Simulation summary

When Na5FeCl8 [Cmmm] is calculated with r2SCAN+U+rVV10, the Weiss temperature θ_W is -4.1 K. When monoclinic sodium iron vanadium oxide NaFeV2O7 [C2] is calculated with r2SCAN+U, the Weiss temperature θ_W is -34 K. When monoclinic Ca2Fe2P2N [C2/m] is calculated with DFT-r2SCAN, the Weiss temperature θ_W is -1470 K. When triclinic calcium cobalt vanadium oxide CaCo3V4O12 [P1] is calculated with r2SCAN+U, the Weiss temperature θ_W is 11 K. When V4O5F7 [P1] is calculated with r2SCAN+U, the Weiss temperature θ_W is -20 K. We ran r2SCAN+U on triclinic magnesium iron oxide Mg10FeO11 [P-1] and found that its Weiss temperature θ_W is -1.2 K.